Simulation summary

| crystal | symmetry | functional | conventional cell volume [Å³] | number of atoms in the cell |
|---|---|---|---|---|
| CeGa | Pm-3m, no. 221 | PBEsol | 45.89 | 2 |